First-principles data

* AgMg2AlSe4 in I-42m: r2SCAN+rVV10 hole mass (in the ab plane) 2.0 m_e, hole mass (along c) 5.6 m_e
* MnGe3Cl8 in P1: r2SCAN+U+rVV10 hole mass (along a) 0.45 m_e, hole mass (at 8° from c) 5.8 m_e, hole mass (at 4° from the normal to the ac plane) 28 m_e
* Fe3Cl8 in C2/m: r2SCAN+U+rVV10 hole mass (along b) 29 m_e
* MgV3O4F4 in Pm: r2SCAN+U hole mass (along b) 5.3 m_e, hole mass (along a) 13 m_e
* Pr3Si2O7Cl3 in P21: r2SCAN hole mass (along b) 6.6 m_e, hole mass (at 12° from a) 8.8 m_e, hole mass (at 12° from the normal to the ab plane) 9.0 m_e
* TlSmMo2O8 in P4/nnc: r2SCAN hole mass (in the ab plane) 1.7 m_e, hole mass (along c) 8.9 m_e
* CsSrTiF6 in Imma: r2SCAN+U hole mass (along a) 26 m_e, hole mass (along c) 42 m_e
* BaP6N12H4 in Fmm2: r2SCAN hole mass (along b) 3.4 m_e, hole mass (along c) 3.8 m_e, hole mass (along a) 7.7 m_e
* α-barium aluminum pentafluoride: r2SCAN hole mass (along a) 9.2 m_e, hole mass (along b) 21 m_e, hole mass (along c) 22 m_e
* CeClF3 in C2/m: r2SCAN hole mass (along c) 0.96 m_e, hole mass (normal to the bc plane) 16 m_e, hole mass (along b) 20 m_e
* Na4IrO5 in I4: r2SCAN hole mass (in the ab plane) 8.5 m_e
* lithium strontium orthosilicate in I-42m: r2SCAN hole mass (in the ab plane) 3.1 m_e, hole mass (along c) 3.2 m_e
* Ba8Fe8O21 in P1: r2SCAN+U hole mass (at 9° from a) 0.65 m_e, hole mass (at 13° from the normal to the ac plane) 3.1 m_e
* Li2PmCoH8 in P-3m1: r2SCAN hole mass (in the ab plane) 0.22 m_e, hole mass (along c) 4.5 m_e
* Ca(ClO4)2·4H2O in P-1: r2SCAN+rVV10 hole mass (at 7° from b) 12 m_e
* CaCoCl4 in Cmcm: r2SCAN+U+rVV10 hole mass (along a) 2.7 m_e, hole mass (along c) 4.8 m_e
* Cs2Rb3InBr6 in C2/m: r2SCAN+rVV10 hole mass (along b) 5.2 m_e, hole mass (at 16° from [10−1]) 8.4 m_e, hole mass (at 26° from [101]) 14 m_e
* TaNb3Se8 in Pm: r2SCAN+rVV10 hole mass (along b) 1.2 m_e, hole mass (at 3° from a) 4.4 m_e, hole mass (at 3° from the normal to the ab plane) 18 m_e
* KGdP4O12 in C2/c: r2SCAN hole mass (at 3° from c) 2.9 m_e, hole mass (at 3° from the normal to the bc plane) 40 m_e
* Sr3Ag2Sc2O5S2 in I4/mmm: r2SCAN hole mass (in the ab plane) 0.89 m_e
* Cs2AgCl3 in Pnma: r2SCAN+rVV10 hole mass (along b) 2.9 m_e, hole mass (along c) 11 m_e, hole mass (along a) 28 m_e
* Na2LaAcS4 in P2/m: r2SCAN+rVV10 hole mass (normal to the bc plane) 1.3 m_e, hole mass (along c) 2.3 m_e, hole mass (along b) 2.3 m_e
* C6H11N3O3 in P2_1: r2SCAN+rVV10 hole mass (at 5° from a) 1.9 m_e, hole mass (at 5° from the normal to the ab plane) 5.1 m_e, hole mass (along b) 18 m_e
* CsDyZnS3 in Cmcm: r2SCAN+rVV10 hole mass (along a) 0.36 m_e, hole mass (along c) 3.0 m_e, hole mass (along b) 6.5 m_e